Calculated properties

Task: estimate the r²SCAN result for MgIn [No. 123].
Answer: principal plasma energy ratio ħω_p,mid/ħω_p,max 1, solar absorptance of a flat surface 16 %, light transmittance τ_v of a layer of thickness 10 nm under daylight illumination 12 %, localized surface plasmon resonance quality factor −ε_1/ε_2 at 633 nm 0.81, R at 633 nm 81 % and reflectance contrast between polarisations at 633 nm 15 points

Task: estimate the r²SCAN result for HoPdSn [Pnma].
Answer: imaginary part of the dielectric constant due to interband transitions at 0.5 eV 32, imaginary part of the dielectric constant due to interband transitions at 0.75 eV 18, imaginary part of the dielectric constant due to interband transitions at 1 eV 18, imaginary part of the dielectric constant due to interband transitions at 1.25 eV 19, imaginary part of the dielectric constant due to interband transitions at 1.5 eV 17 and imaginary part of the dielectric constant due to interband transitions at 2 eV 13

Task: estimate the r²SCAN result for Nb2Co6B [No. 225].
Answer: average Bader volume per Nb atom 12.4 Å3, average Bader volume per Co atom 11.5 Å3 and average Bader volume per B atom 6.8 Å3

Q: What does r²SCAN give for TaTc [No. 221]?
A: The average net Bader charge per Ta atom is 1.06 e and the average net Bader charge per Tc atom is -1.06 e.

Q: What does optB88-vdW give for Bi3Sb2Se [No. 71]?
A: The E_f is -0.01 eV per atom.

Q: What does HSE06 give for a titanium atom occupying a silicon lattice site neighboring a carbon atom occupying a silicon lattice site in β-silicon nitride?
A: The complex binding energy (E_F at the VBM, energy released on pairing) is 0.64 eV, the complex binding energy (E_F at midgap, energy released on pairing) is 0.31 eV and the complex binding energy (neutral defects, energy released on pairing) is 0.31 eV.

Task: estimate the r²SCAN result for TaPd5Al [No. 123].
Answer: incompressibility 183 GPa

Task: estimate the r²SCAN+U result for Ba4Fe2PtO10 [No. 64].
Answer: band gap pressure coefficient 11.3 meV/GPa, calculated bandgap volume deformation potential α_V -1.16 eV, calculated change in the smallest direct energy gap per unit volumetric strain -1.34 eV, fractional change in magnetic moment per fractional change in volume 0.21 and inverse volume compressibility 103 GPa

Task: estimate the r²SCAN result for RbLi5O6 [No. 44] (remark: doubtful).
Answer: m_e* 0.98 m₀

Q: What does r²SCAN + spin-orbit coupling give for CuAuIn2Se4 [No. 121] (remark: The undoped crystal's own electrons and holes change the coefficient by 10 μV/K or more up to 10¹⁹ per cm³ at 300 K, up to 10²⁰ at 600 K and up to 10²⁰ at 900 K, and the second set's often at heavier doping and lower temperature too. Those values, of which some even have their sign reversed, hang on the gap, and on giving electrons and holes the same relaxation time. r2SCAN usually makes a gap too narrow. HSE06 gives these bands a gap of 0.22 eV)?
A: The 300 K conductivity-to-relaxation-time ratio (undoped) is 0.92 ×10¹⁸ per Ω m s, the 600 K conductivity-to-relaxation-time ratio (undoped) is 2.5 ×10¹⁸ per Ω m s and the 900 K conductivity-to-relaxation-time ratio (undoped) is 4.5 ×10¹⁸ per Ω m s.

Task: estimate the r²SCAN+rVV10 result for cubic perovskite caesium cadmium chloride.
Answer: constant-volume specific heat capacity at 298 K 0.343 J/(g K)

Task: estimate the r²SCAN+rVV10 result for Sr3GeP4 [Pnma].
Answer: m*_h,b 0.16 m₀, effective hole mass along the crystallographic c axis 1.0 m₀ and a-axis hole mass m_h,a 1.8 m₀

Task: estimate the LDA result for Li2PbGeSe2S2 [No. 42] (remark: doubtful).
Answer: m_e* 0.31 m₀

Task: estimate the r²SCAN result for NaEuCoH6 [No. 216].
Answer: electric field gradient V_zz at Na 0.00 ×10²¹ V/m², electric field gradient V_zz at Eu 0.00 ×10²¹ V/m², electric field gradient V_zz at Co 0.00 ×10²¹ V/m², electric field gradient V_zz at H 0.90 ×10²¹ V/m², asymmetry parameter of the electric field gradient at H 0.28 and absolute value of the nuclear quadrupole coupling constant of hydrogen 0.062 MHz

Task: estimate the PBEsol result for Ca5Cd4Al [No. 123].
Answer: incompressibility 36 GPa

Task: estimate the r²SCAN result for EuTl3 [No. 221].
Answer: single-crystal elastic constant C11 53.4 GPa, single-crystal elastic constant C12 29.8 GPa and single-crystal elastic constant C44 20.8 GPa

Task: estimate the r²SCAN+rVV10 result for KAuSe [No. 63].
Answer: conduction-band effective mass along c 0.32 m₀, electron mass parallel to the b-axis 0.42 m₀ and effective mass of electrons along the crystallographic a axis 0.91 m₀

Q: What does r²SCAN give for Fe4Ga [No. 87]?
A: The 400–700 nm absorption cross section per volume of a sphere in water in the small-particle limit is 17 μm²/μm³ and the 700–1350 nm absorption cross section per volume of a sphere in water in the small-particle limit is 5.9 μm²/μm³.

Task: estimate the r²SCAN+rVV10 result for Tl2PmYSe4 [No. 10].
Answer: volume 29.3 Å³ per atom

Q: What does r²SCAN give for Hf6AlP2 [No. 189]?
A: The occupation n_5d per Hf atom is 3.1, the occupied Hf 5d band centre relative to E_F is -2.01 eV, the occupation n_3p per Al atom is 2.4, the occupied Al 3p band centre relative to E_F is -2.43 eV, the occupation n_3p per P atom is 3.7 and the occupied P 3p band centre relative to E_F is -4.26 eV.

Q: What does r²SCAN give for Y2PtCu [No. 26]?
A: The calculated E_g^SOC is 0.00 eV.

Q: What does HSE06 + spin-orbit coupling give for electrons in PbSnTe2 [R3m]?
A: The S (300 K, doping 1e+18 cm⁻³) is -310 uV/K, the S (300 K, doping 1e+19 cm⁻³) is -268 uV/K, the S (300 K, doping 1e+20 cm⁻³) is -103 uV/K and the S (300 K, doping 1e+21 cm⁻³) is -28 uV/K.

Q: What does r²SCAN + spin-orbit coupling give for VRhGa [No. 189]?
A: The local orbital moment on V for spin quantisation along the c axis is -0.013 Bohr magnetons and the m_orb(V) for M ∥ a is -0.006 Bohr magnetons.

Q: What does r²SCAN give for the (0001) surface of LaNi3 [R-3m] (ending in half a plane of Ni over La)?
A: The E_vac − E_F is 2.75 eV.